First-principles data

We ran r2SCAN+rVV10 on monoclinic Y3HfSb4 (P2/c) and found that its nearest-neighbour Hf–Sb distance is 2.95 angstrom and its nearest-neighbour Y–Sb distance is 3.03 angstrom.